BaCa₆Mg₆ (#160), spin-orbit: if heavy; r²SCAN; logarithmic mean energy of the phonons that couple in r2SCAN, with any correction for spin-orbit coupling 11.8 meV; product of λ and the phonons' mean square energy in r2SCAN, with any correction for spin-orbit coupling 71 meV²; depairing current density without defects 0.00 MA/cm²